Computed values

| crystal | space group | method | remark | result |
|---|---|---|---|---|
| B2 U1 | P6/mmm, No. 191 | GGA-PBEsol | - | volume of the conventional unit cell (3 atoms) 32.20 Å³; volume per atom 10.73 Å³ |
| Li1 Pd2 Sn1 | Fm-3m, No. 225 | HSE | - | volume of the conventional unit cell (Z = 4) 248.7 Å³ |
| Bi1 Se3 Si1 | P-31m, No. 162 | LDA | - | volume of the conventional unit cell (Z = 2) 257.8 Å³ |
| As2 In4 S3 | Cc, No. 9 | r2SCAN+rVV10 | - | volume of the conventional unit cell (36 atoms) 992.5 Å³ |
| Al1 Mg1 Sc2 | Fm-3m, No. 225 | SevenNet-l3i5 (machine-learned potential) | - | volume of the conventional unit cell (16 atoms) 335.4 Å³ |
| Sc2Pd2In | Immm | r²SCAN | - | volume of the conventional unit cell 193.1 Å³; number of formula units Z 2 |
| In2Al3P4As | R3m | GFN1-xTB (tight binding) | - | volume of the conventional unit cell (hexagonal axes) 700.8 Å³; number of atoms in the cell 30 |
| Mn1 S1 | R-3m, No. 166 | PET-OMat-S (machine-learned potential) | - | volume of the conventional unit cell (hexagonal axes) 92.31 Å³; number of atoms in the cell 6; volume per atom 15.39 Å³ |
| CaF2 | Pnma | GGA-PBEsol | - | volume of the conventional unit cell (12 atoms) 146.1 Å³ |
| Co4 Fe6 Ni1 Pd1 | C2/m, No. 12 | PET-OMat-S (machine-learned potential) | - | volume of the conventional unit cell (24 atoms) 286.6 Å³ |
| Zr2SiGeO8 | Pmmm | rigid-ion Morse (force field) | - | volume of the conventional unit cell 131.9 Å³; number of formula units Z 1 |
| B2 N1 P1 | P-3m1, No. 164 | LDA | - | volume of the conventional unit cell 30.03 Å³; number of atoms in the cell 4 |
| Cd8 S3 Se5 | C2/m, No. 12 | PET-MAD-S 1.6 (machine-learned potential) | - | volume of the conventional unit cell 700.0 Å³; number of atoms in the cell 32 |
| Mo2AsP | P-6m2 | PET-MAD-S 1.6 (machine-learned potential) | - | volume of the conventional unit cell 61.02 Å³; number of formula units Z 1 |
| O2 Rb1 Sb1 | C2/c, No. 15 | HSE | - | volume of the conventional unit cell (16 atoms) 349.3 Å³ |
| Eu1 Hg2 Sn1 Tm1 | P4₂/mnm, No. 136 | PBE+U | - | volume of the conventional unit cell 553.2 Å³; number of atoms in the cell 20; volume per atom 27.66 Å³ |
| Ag1 Al2 Cu1 Se4 | I-42m, No. 121 | r²SCAN | - | volume of the conventional unit cell 368.6 Å³; number of atoms in the cell 16 |
| Li2 Mg1 O4 Zr1 | I-4m2, No. 119 | r²SCAN | - | volume of the conventional unit cell (16 atoms) 158.6 Å³ |
| As1 Hf4 Ni1 | I422, No. 97 | r²SCAN | - | volume of the conventional unit cell 220.9 Å³; number of formula units Z 2; volume per atom 18.41 Å³ |
| Ag1 C1 Pt1 | P3, No. 143 | r²SCAN | - | volume of the conventional unit cell (72 atoms) 1016 Å³ |
| YNi2Ga3 | P6/mmm | r²SCAN | - | volume of the conventional unit cell (Z = 3) 278.1 Å³ |
| orthorhombic MgSiN₂ | - | PET-OMat-S+D3(BJ) (machine-learned potential) | - | volume of the conventional unit cell (16 atoms) 169.2 Å³; volume per atom 10.58 Å³ |
| Se2 Si1 | Ibam, No. 72 | r2SCAN+D3(BJ) | doubtful: it relaxed to a cell whose proportions differ from the given one's by over 8% | volume of the conventional unit cell (Z = 4) 336.4 Å³ |
| orthorhombic AgInS₂ | - | GGA-PBEsol | - | volume of the conventional unit cell (Z = 4) 381.8 Å³ |
| L21 Pd₂ZrAl | - | revTPSS | - | volume of the conventional unit cell (Z = 4) 261.6 Å³; volume per atom 16.35 Å³ |
| B1 Mn1 Sn1 | P2₁/m, No. 11 | r²SCAN | - | volume of the conventional unit cell (Z = 2) 77.66 Å³ |
| Al2 Ga1 In1 Sb4 | Pmm2, No. 25 | LDA | - | volume of the conventional unit cell 235.6 Å³; number of formula units Z 1 |
| Rb2CaSe2O8 | R-3m | revTPSS | - | volume of the conventional unit cell (hexagonal axes, 39 atoms) 623.0 Å³; volume per atom 15.97 Å³ |
| ThCr2Si2-type SrCo₂P₂ | - | r²SCAN | - | volume of the conventional unit cell 164.7 Å³; number of formula units Z 2 |
| Ge1 Si5 | I-4m2, No. 119 | GFN1-xTB (tight binding) | - | volume of the conventional unit cell 268.1 Å³; number of atoms in the cell 12 |
| Cd5S4Cl2 | Cm | r2SCAN+rVV10 | - | volume of the conventional unit cell (Z = 2) 570.0 Å³ |
| Al1 Cu1 | Pm-3m, No. 221 | r2SCAN+rVV10 | - | volume of the conventional unit cell 25.66 Å³; number of formula units Z 1 |